With LDA against the same mixture relaxed again, we obtain for Sn₂Pt₂TaY (I4̄2d) (compare: mixture) a LDA energy relative to the mixture of competing phases of -47 meV per atom.